With r2SCAN+U, by a search for non-collinear orders, we obtain for MnFe$_3$Sc$_4$O$_{12}$ [P31m, #157] a net moment μ$_{net}$ with unconstrained spin directions of 0.00 μB per formula unit. With r2SCAN+rVV10, we obtain for C$_{13}$H$_{15}$ClINO$_2$ [P$\bar{1}$, #2] a distance between the nearest hydrogen and oxygen atoms of 0.98 Å, a distance between the nearest hydrogen and nitrogen atoms of 1.04 Å, a distance between the nearest carbon and hydrogen atoms of 1.08 Å, a NN C–C separation of 1.35 Å, a distance between the nearest carbon and iodine atoms of 2.10 Å and a distance between the nearest hydrogen and chlorine atoms of 2.13 Å.